Crystal  Symmetry  Case  Theory  Seebeck coefficient at 900 K and a carrier concentration of 1e+18 cm⁻³ [μV K⁻¹]  Seebeck coefficient at 900 K and a carrier concentration of 1e+19 cm⁻³ [μV K⁻¹]  Seebeck coefficient at 900 K and a carrier concentration of 1e+20 cm⁻³ [μV K⁻¹]  Seebeck coefficient at 900 K and a carrier concentration of 1e+21 cm⁻³ [μV K⁻¹]
ordered W0.5Mo0.5Se2  P-6m2, #187  CB electrons  HSE06 with spin–orbit coupling  -729  -536  -340  -155